First-principles data

Formula	Symmetry	Case	Functional	Remark	Energy of H2's fragments side by side in RPBE [eV]
Dy₃Hg₅Tl intermetallic	No. 193	(10-10)-oriented surface	RPBE	on the DyHg2 side of (10−10), next to Dy and Hg	-0.19